Computed values

formula	symmetry	system	method	density of states within about 0.4 eV of the Fermi energy [states/eV per atom]
Mo1 Ta3 W3	R3m	neutral Mo vacancy, 28-atom cell	r2SCAN+SOC	0.731
C5 Ta2 W1 Zr2	C2/m	-	r2SCAN meta-GGA	0.315
Ba3 Ge2 Zn4	C2/m	-	r2SCAN+SOC	0.535
Cu1 Mg1 Rh1 Zr1	F-43m	substitutional Sc on the Zr site, 1 in 8	DFT (PBEsol)	0.692